First-principles data

hexagonal K3Sb, temperature: 600 by self-consistent phonons (a learned potential corrected by r²SCAN+rVV10, on DFT's structure as the potential relaxed it when warm) => lowest static phonon frequency in the supercell at 600 K (SCPH, r2SCAN-corrected potential) 15 cm⁻¹, SCPH static frequency of the lowest cell-doubling phonon at 600 K with an r2SCAN-corrected MLIP 22 cm⁻¹, static frequency of the lowest Γ-point optical phonon at 600 K from SCPH with an r2SCAN-corrected potential 35 cm⁻¹, anharmonicity score σ^A at 600 K from SCPH using an r2SCAN+rVV10-corrected MLIP 0.43, vibrational free energy at 600 K from SCPH with an r2SCAN-corrected potential -259.2 meV/atom, S_vib (600 K, SCPH, r2SCAN-corrected MLIP) 266.0 J/(mol K)